Computed values

glassy silicon-carbon-hydrogen (32 at.% Si, 28 at.% C and 40 at.% H, density 1.766 g/cm³) was studied in r2SCAN+rVV10 (remark: a learned potential made the glass), where its modulus of elasticity in tension equals 69.077 GPa, its mean bond distance equals 1.895 Å, its formation energy per atom equals 0.011 eV atom⁻¹ and its hydrostatic pressure equals -1.839 GPa.

InTi₃ (Pm-3n, no. 223) was studied in r2SCAN, where its modulus of elasticity in tension equals 141 GPa.

Within r2SCAN+rVV10, amorphous C70Si30 at 2.826 g/cm³ (remark: a learned potential made the glass) is found to have a modulus of elasticity in tension of 320.814 GPa, a mean bond distance of 1.773 Å, a formation energy per atom of 0.495 eV atom⁻¹ and a hydrostatic pressure of -1.762 GPa.

glassy silicon-carbon-hydrogen (59 at.% Si, 30 at.% C and 11 at.% H, density 2.149 g/cm³) was studied in r2SCAN+rVV10 (remark: a learned potential made the glass), where its modulus of elasticity in tension equals 113.677 GPa, its mean bond distance equals 2.071 Å, its formation energy per atom equals 0.226 eV atom⁻¹ and its hydrostatic pressure equals -4.960 GPa.

amorphous Si78H22 at 2.096 g/cm³ was studied in r2SCAN+rVV10 (remark: a learned potential made the glass), where its modulus of elasticity in tension equals 84.2 GPa, its mean coordination number ⟨r⟩ equals 4.01, its mean bond distance equals 2.348 Å, its formation energy per atom equals 0.230 eV atom⁻¹ and its hydrostatic pressure equals 1.1 GPa.